First-principles data

crystal; theory; remark; average Z*(Hf) [e]; average Z*(La) [e]; average Z*(O) [e]; average Z*(Si) [e]; average Z*(Zr) [e]
ZrO₂-La₂O₃-SiO₂-HfO₂ glass (22.5 mol% SiO₂, 15.7 mol% HfO₂ and 12.4 mol% La₂O₃, balance ZrO₂); r2SCAN+rVV10; a learned potential made the glass; 4.76; 4.23; -2.36; 3.46; 4.92